Simulation summary

With r2SCAN, we obtain for Pt6SnSb (space group P4/mmm) a mean Bader charge on platinum atoms of -0.38 e, a mean Bader charge on tin atoms of 1.24 e and a mean Bader charge on antimony atoms of 1.03 e.
With r2SCAN, we obtain for Li4 O6 Pt1 Rh1 (space group C2) a mean Bader charge on lithium atoms of 0.91 e, a mean Bader charge on platinum atoms of 1.56 e, a mean Bader charge on rhodium atoms of 1.55 e and a mean Bader charge on oxygen atoms of -1.12 e.
Calculations on Rb2NaMnF6 (space group I4/mmm) with r2SCAN+U yield a mean Bader charge on rubidium atoms of 0.91 e, a mean Bader charge on sodium atoms of 0.91 e, a mean Bader charge on manganese atoms of 2.03 e and a mean Bader charge on fluorine atoms of -0.79 e.
Calculations on Ca1 Sr1 Te2 (space group P6₃/mmc) with r2SCAN+rVV10 yield a mean Bader charge on strontium atoms of 1.47 e, a mean Bader charge on calcium atoms of 1.48 e and a mean Bader charge on tellurium atoms of -1.48 e.